Formula, Symmetry, Case, Theory, Remark, Result, measured
alpha-Ti(0001), -, -, r2SCAN, -, surface energy 2.20 J/m2, Ti (P63/mmc): mean surface energy 1.7 J/m²
ScSbO₄, "I4₁md, tetragonal", -, HSE06, -, formation energy -2.39 eV/atom, -
Bi2MgO6, P42/mnm, -, r2SCAN, -, volume 12.7 Å³/atom, -
Al₃RhO₆, "R32, rhombohedral", -, r2SCAN+rVV10, -, calculated least direct gap 2.38 eV, -
Li₂MgIrGe, "R3m, rhombohedral", -, r2SCAN, -, volume 14.6 Å³/atom, -
TaWCo₆, "P6̄m2, hexagonal", -, PBEsol, -, phonon-limited resistivity at 300 K 14.8 μΩ cm, -
LiPt₂Al, "I4/mmm, tetragonal", -, "phonons alone in PBEsol, at 300 K", -, mean free path of electrons at 300 K 51.0 nm, -
FeWSi₂, "Amm2, orthorhombic", -, PBE, -, density of states within about 0.4 eV of the Fermi level 0.610 states/eV per atom; spin polarisation near the Fermi level -10.89 %; largest spin moment on one atom 1.106 μB, -
ZrTaC2, P-6m2, -, PW91, -, formation energy -0.69 eV/atom, -
ordered SnS₁.₅Se₀.₅, "Cm, monoclinic", P3m1-type ordering, r2SCAN+rVV10, doubtful: it includes the strain energy of another functional's geometry, energy relative to the P2/m order 3.245 meV/atom, -
ThFe₂Ge₂, "I4/mmm, tetragonal", -, r2SCAN, -, density 9.21 g/cm³; energy above competing phases -7 meV/atom; cohesive energy 5.03 eV/atom; states at Fermi level 0.36 per eV per atom, -
LiGaSi₂O₆, "C2/c, monoclinic", -, HSE06, without LO-TO splitting, highest zone-center phonon frequency 1122 cm-1, -
SnBiSbS₄, -, "two-dimensional (2D) nanosheet, bilayer, parallel stacking, S over S", rev-vdW-DF2, doubtful, ionization energy 5.98 eV, -
CsTi₄Sb₁₂, "Im3̄, cubic", -, r2SCAN, -, density 6.10 g/cm³; energy above competing phases 181 meV/atom; cohesive energy 3.13 eV/atom; states at Fermi level 0.50 per eV per atom, -
w-BN, P63mc, +2% biaxial strain in the (10-10) plane, PBEsol, -, lowest optical phonon at the zone centre (negative if imaginary) 463.1 cm⁻¹; mean lattice thermal conductivity at 300 K 572.0 W/(m K); lattice thermal conductivity across the c axis at 300 K 589.4 W/(m K); lattice thermal conductivity along the c axis at 300 K 537.0 W/(m K); mean lattice thermal conductivity at 300 K with a single isotope of each element 1083 W/(m K), "unstrained BN (cubic, F-43m): thermal conductivity 6 W/(cm K), or 600 W/(m K) (polycrystal); unstrained BN (hexagonal, P63/mmc): thermal conductivity 390 W/(m K) (in the basal plane, 298 K, bulk), thermal conductivity 1.7 W/(m K) (polycrystal, along c, 298 K, pyrolytic BN, textured)"
FeGe₂Te₃, "Cm, monoclinic", -, r2SCAN, -, calculated band gap 0.14 eV, -
cotunnite-type SrCl₂, -, -, r2SCAN+rVV10, -, formation energy -2.93 eV/atom, "SrCl2 (Fm-3m): formation enthalpy -828 kJ/mol (standard enthalpy, from Born-Haber cycle data)"
BeAl₂S₄, "Fd3̄m, cubic", -, r2SCAN+rVV10, -, formation energy -1.25 eV/atom, -
ordered Si₀.₅Ge₀.₅, "P3̄m1, trigonal", -, PBE0@PBE, -, calculated band gap 1.32 eV, "Si0.5Ge0.5 (alloy, amorphous): optical gap 1.45 eV (film, hydrogenated a-Si,Ge:H, about 50 at.% Ge, glow discharge, Tauc plot)"
GeHfO₃, "Pm3̄m, cubic", -, LAK, -, calculated smallest direct gap 2.261 eV, -
2H-SnS₂, -, "+1% biaxial strain in (0001), no Poisson relaxation", PBE+D3, -, "energy relative to the unstrained cell 2.155 meV/atom; mean in-plane stress, positive in tension 1.476 GPa", -
GeSb₂O₅, "C2/c, monoclinic", -, PBEsol, -, volume 17.8 Å³/atom, -
Ca(OCN)₂, "C2/m, monoclinic", -, rev-vdW-DF2, -, net magnetic moment 0.00 μB/atom, -
NaCaPd2H4, P4/mmm, -, r2SCAN, -, density 5.06 g/cm³; energy above competing phases -6 meV/atom; cohesive energy 3.07 eV/atom; states at Fermi level 0.14 per eV per atom, -
1T-NiTe₂, "P3̄m1, trigonal", -, PBEsol, -, net magnetic moment 0.00 μB/atom, -
LaMn₂As₂, "I4/mmm, tetragonal", -, r2SCAN, -, density 6.46 g/cm³; cohesive energy 4.17 eV/atom; states at Fermi level 0.408 per eV per atom, -
K₂PdBr₆, "Fm3̄m, cubic", "gap: HSE06, wavelength: 589, thickness: 500", "r2SCAN+rVV10 with independent particles and HSE06's gap, at long wavelengths", -, long-wave refractive index by independent particles 2.37; long-wave birefringence by independent particles 0.000, -
MgGe(BO3)2, P-31c, start: r²SCAN, G₀W₀@r2SCAN, -, least direct gap by G0W0 from r2SCAN 7.16 eV; excess of the least direct gap over the band gap by G0W0 from r2SCAN 0.00 eV, -
ordered Hg₀.₅Zn₀.₅Te, "P3m1, trigonal", -, Stillinger-Weber (force field), -, volume 30.9 Å³/atom, -
MgZnO2, P3m1, -, HSE06@PBE, -, calculated band gap 3.59 eV, "Mg0.5Zn0.5O (alloy): band gap 4.5 eV (film, metastable solid solution)"
Mg2GeO4, Fd-3m, +0.75% biaxial strain in the (001) plane, PBEsol, -, lowest optical phonon at the zone centre (negative if imaginary) 197.2 cm⁻¹; mean lattice thermal conductivity at 300 K 29.31 W/(m K); lattice thermal conductivity across the c axis at 300 K 28.97 W/(m K); lattice thermal conductivity along the c axis at 300 K 29.97 W/(m K); mean lattice thermal conductivity at 300 K with a single isotope of each element 30.45 W/(m K), -
TiTaRe₂, "P4mm, tetragonal", -, PBE, -, density of states within about 0.2 eV of the Fermi level 0.511 states/eV per atom; mean Fermi velocity 5.308 10⁵ m/s, -